Simulation summary

According to GGA-PBEsol, V2AlO6 (No. 12) has a magnetic moment of 0.11 μB per atom.

At the r2SCAN meta-GGA level, Zr2TiCo4As4 (No. 6) shows a magnetic moment of 0.00 μB per atom.

According to r2SCAN meta-GGA, La3Ni (Pnma) has a magnetic moment of 0.09 μB per atom.

According to r2SCAN+U, Li2Ni3FeSc2O8 (No. 5) (remark: the magnetic order is undecided) has a magnetic moment of 0.12 μB per atom.

At the r2SCAN meta-GGA level, Ni2Pd3 (C2/c) shows a magnetic moment of 0.55 μB per atom.

According to r2SCAN+U+rVV10, Ba2MnCl6 (No. 14) has a magnetic moment of 0.00 μB per atom.

According to r2SCAN meta-GGA, Na3Y2MnS6 (No. 12) has a magnetic moment of 0.33 μB per atom.

At the r2SCAN+U level, InCr(BF4)F2 (No. 1) shows a magnetic moment of 0.44 μB per atom.

According to r2SCAN meta-GGA, La3FeGa3Ge2 (No. 189) has a magnetic moment of 0.00 μB per atom.

At the AM05 level, Li2MnSiSe4 (No. 121) (ε_biax = +2.25% in the (001) plane, all other strains zero) shows a magnetic moment of 0.62 μB per atom.

According to r2SCAN meta-GGA, Mn2Rh3Ir2 (No. 12) has a magnetic moment of 0.00 μB per atom.

According to r2SCAN+U, Na5Co2O5 (No. 15) has a magnetic moment of 0.00 μB per atom.

According to optB86b-vdW, Bi2Ge3Te6 (No. 186) has a magnetic moment of 0.00 μB per atom.

At the r2SCAN meta-GGA level, Sc4Ge3Se (Cmcm) shows a magnetic moment of 0.00 μB per atom.

At the r2SCANh level, PbMg8Cd3S12 (No. 1) shows a magnetic moment of 0.00 μB per atom.

According to r2SCAN meta-GGA, TlCuPdF5 (Imma) has a magnetic moment of 0.00 μB per atom.